Simulation summary

When Ca2Pt3InGe4 (P-4m2) is calculated with r²SCAN, the mean atomic volume is 20 Å³/atom.